Simulation summary

At the r2SCAN with HSE06 band edges level, the HfN/GaAs(110) interface (remark: this method failed a lab check: a barrier's change between two contacts on one III–V crystal; this method failed a lab check: a barrier's change between two nitrides or other such compounds on Si or Ge) shows an n-type SBH of 0.77 eV and a p-type SBH of 0.45 eV.

According to r2SCAN+rVV10 with HSE06 band edges, Pm-3m ScPt3(111) on P63/mmc MoTe2(0001) (remark: this method failed a lab check: a barrier's change between two metals on one substrate) has an n-type SBH of 0.42 eV and a p-type SBH of 0.79 eV.

According to r2SCAN+rVV10 with HSE06 band edges, Ti$_{3}$InN(111)/CaF$_{2}$(111) (remark: this method failed a lab check: a barrier's change between two metals on one substrate) has an n-type SBH of 2.41 eV and a p-type SBH of 7.08 eV.

According to r2SCAN+rVV10 with HSE06 band edges, ML WS$_{2}$/TiTe$_{2}$ (remark: this method failed a lab check: a barrier's change between two contacts, against spectra) has an n-type SBH of 1.16 eV and a p-type SBH of 0.909 eV.